Calculated properties

Formula, Space group, System, Functional, Remark, Result
orthorhombic CdZnNi2F8, "Cmmm, No. 65", -, r2SCAN+U shifted to the HSE06 gap, -, zero-frequency electronic refractive index 1.54; electronic part of the relative permittivity (ε_el) 2.37; n(589 nm) 1.55; optical birefringence (λ → ∞) 0.031; birefringence at a wavelength of 589 nm 0.032; Abbe number V_d 68
orthorhombic PdRhIrS4, "Imma, No. 74", -, DFT (r2SCAN), -, reflectance at 450 nm 45 %; reflectance at 550 nm 40 %; reflectance at 633 nm 41 %; reflectance at 650 nm 40 %
tetragonal CeRu2P2 (101), "I4/mmm, No. 139", "P-terminated, with Ru beneath", DFT (r2SCAN), -, "P surface-atom displacement along the outward normal, referenced to the slab center 0.04 Å"
triclinic PbV2(P2O7)2, "P-1, No. 2", -, r2SCAN+U shifted to the HSE06 gap, -, zero-frequency electronic refractive index 1.76; electronic part of the relative permittivity (ε_el) 3.09; n(589 nm) 1.79; optical birefringence (λ → ∞) 0.062; birefringence at a wavelength of 589 nm 0.072; Abbe number V_d 37
GePtO4, P2/m, -, DFT-PBEsol, -, density 9.072 g/cm³; average nearest-neighbor distance 1.920 Å; cell parameter a 4.415 Å; unit-cell edge length b 3.035 Å; c-axis lattice parameter 4.532 Å; β angle of the conventional unit cell 90.17 °
cubic Y3AlN, "Pm-3m, No. 221", -0.8% (111) biaxial strain, DFT-PBEsol, -, phonon-limited basal-plane resistivity at 300 K 22.52 micro-ohm cm; c-axis electron-phonon resistivity at 300 K 22.78 micro-ohm cm; electron-phonon mass enhancement parameter λ 0.206; electron mean free path (EMFP) at 300 K 10.26 nm
trigonal InGa2AsSb2, "P3m1, No. 156", -1.5% (10-10) biaxial strain, DFT-PBEsol, -, wavenumber of the lowest-lying optical phonon at the Brillouin zone centre (negative if imaginary) 31.07 cm⁻¹
orthorhombic LaCu2Si, "Cmcm, No. 63", -, PET-OMAD-S (machine-learned potential), -, wavenumber of the lowest-lying optical phonon at the Brillouin zone centre (negative if imaginary) 70.19 cm⁻¹
V6RuIr5, Cmmm, -, DFT (r2SCAN), -, bulk modulus K 270 GPa
orthorhombic Cu2SiS3, "Cmc2_1, No. 36", -, DFT (r2SCAN), -, electron Fröhlich coupling constant 0.296; electron polaron binding energy 15 meV; e⁻ polaron eff. mass 0.63 mₑ; Frohlich coupling strength for holes 0.349; stabilisation energy of the hole polaron 18 meV; hole-polaron mass m_pol 0.85 mₑ
monoclinic AgHgVO4 (10-1), "C2, No. 5", "O-terminated, with O beneath, from the bulk band edges", hybrid DFT (HSE06), -, surface ionisation energy 7.44 eV
Ga2AlSb3, P63mc, "(10-10) surface, 11.2 Å film", HISS+SOC, -, calculated direct band gap 1.135 eV
orthorhombic YSc2InN4, "Imma, No. 74", -, hybrid DFT (HSE06), -, calculated direct band gap 1.880 eV
SrNH, Pnma, Si on N's site, r2SCAN with HSE06 band edges, further charges may be stable, (+/3+) thermodynamic transition level above the valence band edge 1.65 eV; (+/3+) thermodynamic transition level below the conduction band edge 1.53 eV; (-/+) thermodynamic transition level above the valence band edge 1.67 eV; (-/+) thermodynamic transition level below the conduction band edge 1.51 eV
BiMnO3, Pnma, -, DFT (r2SCAN), -, ΔH_f -1.66 eV per atom
trigonal Cs3Hg2MnCl9, "P-3m1, No. 164", -, hybrid DFT (HSE06), -, calculated direct gap E_g^dir 1.57 eV; calculated electronic band gap E_g with SOC included 1.07 eV